* Pm$\bar{3}$m LaPd$_3$(111)/P$\bar{3}$1m Ta$_2$N(0001): r²SCAN+rVV10 work of separation 3.85 J/m², shortest distance across 2.77 Å, contact potential -1.21 eV
* Pm$\bar{3}$m YPd$_3$(100)/I$\bar{4}$3m Ca$_4$Al$_6$O$_{13}$(100): r²SCAN+rVV10 (remark: this method failed a lab check: work of separation) work of separation 1.45 J/m²
* P63mc CdS(11-20) on P41212 SiO2(100), fit 2: r²SCAN+rVV10 work of separation 1.21 J/m², shortest distance across 2.12 Å, interface dipole -3.25 eV
* Fm$\bar{3}$m Ir(110)/Cmcm ZrSi$_2$(021), fit 4: r²SCAN+rVV10 work of separation 5.01 J/m², shortest distance across 2.21 Å, contact potential 0.155 eV
* Fm$\bar{3}$m HoN(100)/P3$_2$21 CaIr$_2$P$_2$(10$\bar{1}$0): r²SCAN+rVV10 work of separation 1.59 J/m², shortest distance across 2.02 Å, interface dipole -0.52 eV
* Fm$\bar{3}$m Al(100)/P4$_2$/nmc HfO$_2$(100), fit 4: r²SCAN+rVV10 (remark: this method failed a lab check: work of separation) work of separation 1.13 J/m²
* Pm$\bar{3}$m HfRu(110)/P6$_4$22 TaSi$_2$(10$\bar{1}$0): r²SCAN+rVV10 work of separation 4.43 J/m², shortest distance across 2.36 Å, contact potential -0.09 eV
* I4/mmm WSi$_2$(001)/P4/nmm PaAs$_2$(001): r²SCAN+rVV10 work of separation 1.90 J/m², shortest distance across 2.39 Å, contact potential 0.01 eV
* Fm$\bar{3}$m Xe(111)/P$\bar{3}$m1 CaMg$_2$As$_2$(0001), fit 2: r²SCAN+rVV10 work of separation 0.154 J/m², shortest distance across 3.45 Å, interface dipole -0.374 eV
* Fm-3m Al(100) on P4/mmm TaRu(101), fit 3: r²SCAN+rVV10 work of separation 3.59 J/m², shortest distance across 2.44 Å, contact potential -0.239 eV
* C2/c Nb$_2$O$_5$(100)/P6$_3$/mmc WS$_2$(0001): r²SCAN+rVV10 work of separation 0.375 J/m², shortest distance across 2.98 Å, interface dipole 0.208 eV
* Immm Ti$_3$B$_4$(001)/I4/mcm AgAuF$_4$(101): r²SCAN+rVV10 (remark: this method failed a lab check: work of separation) work of separation 5.18 J/m²
* P21/m MoTe2(001) on Imma SiB3(010): r²SCAN+rVV10 (remark: this method failed a lab check: work of separation) work of separation 0.51 J/m²
* P$\bar{3}$m1 SrZn$_2$As$_2$(0001)/Fm$\bar{3}$m LaP(100): r²SCAN+rVV10 work of separation 1.00 J/m², shortest distance across 2.32 Å, interface dipole 0.99 eV
* P4/nmm CuMnAs(001)/P31c Si$_3$N$_4$(10$\bar{1}$0): r²SCAN+rVV10 (remark: this method failed a lab check: work of separation) work of separation 2.10 J/m²
* P4/mmm MnIr(110)/P6$_3$mc CdSe(11$\bar{2}$0): r²SCAN+rVV10 (remark: this method failed a lab check: work of separation) work of separation 2.10 J/m²
* I-42d MgSiAs2(110) on P-4m2 Si3Ge(210) [diamond structure (310)]: r²SCAN+rVV10 work of separation 1.78 J/m², shortest distance across 2.38 Å, interface dipole -0.314 eV
* I4/mmm ZrAl$_3$(101)/C2/c VS$_4$(11$\bar{1}$): r²SCAN+rVV10 (remark: this method failed a lab check: work of separation) work of separation 2.28 J/m²
* Pnma SrCO3(001) on R-3m Ba3Nb2O8(0001): r²SCAN+rVV10 work of separation 1.08 J/m², shortest distance across 2.40 Å, interface dipole 0.484 eV
* orthorhombic Ag2BaSnSe4(001) covered by cubic HfN(100): r²SCAN+rVV10 (remark: this method failed a lab check: work of separation) work of separation 1.29 J/m²
* P6$_3$mc GaN(10$\bar{1}$0)/P6$_3$mc BeO(10$\bar{1}$0), fit 3: r²SCAN+rVV10 work of separation 0.814 J/m², shortest distance across 1.79 Å, interface dipole 0.349 eV
* P63mc CuI(10-10) on I-42d CuInSe2(110): r²SCAN+rVV10 work of separation 0.181 J/m², shortest distance across 2.31 Å, interface dipole -0.0141 eV
* Fm-3m DyH2(110) on R-3c Ti2O3(01-12): r²SCAN+rVV10 work of separation 1.66 J/m², shortest distance across 2.00 Å, contact potential -1.14 eV
* P4$_2$/mnm TiO$_2$(100)/Pm$\bar{3}$m BaSnO$_3$(100): r²SCAN+rVV10 work of separation 1.25 J/m², shortest distance across 1.93 Å, interface dipole 1.64 eV
* Fm-3m NaI(100) on P21/c CaTiSiO5(100): r²SCAN+rVV10 work of separation 0.368 J/m², shortest distance across 2.30 Å, interface dipole 0.304 eV
* P63/mmc TlInS2(0001) on Ibam Ba2ZnAs2(110): r²SCAN+rVV10 work of separation 0.77 J/m², shortest distance across 3.08 Å, interface dipole 1.04 eV
* Ni(111)–TiSi$_2$(111) (C49 structure) interface: r²SCAN+rVV10 (remark: this method failed its lab check) work of separation 3.91 J/m², work of adhesion (at most twice the metal's surface energy) 3.91 J/m², contact angle 54 degrees
* P-3m1 CaMg2Bi2(0001) on P-3m1 CaCd2P2(0001): r²SCAN+rVV10 work of separation 0.91 J/m², shortest distance across 2.70 Å, interface dipole 0.29 eV
* Fd-3m LiZn(110) on F-43m CuI(110): r²SCAN+rVV10 (remark: this method failed a lab check: work of separation) work of separation 1.15 J/m²
* Pnma SrV2O6(001) on Cmcm MgTi2O5(001): r²SCAN+rVV10 work of separation 1.30 J/m², shortest distance across 2.01 Å, interface dipole -0.19 eV
* I41/amd Sn(110) on P21/m Ir4Si5(001), fit 2: r²SCAN+rVV10 work of separation 1.97 J/m², shortest distance across 2.64 Å, contact potential -0.241 eV
* Pnma YF$_3$(010)/P6$_3$/mmc BN(0001): r²SCAN+rVV10 work of separation 0.27 J/m², shortest distance across 2.82 Å, interface dipole 0.15 eV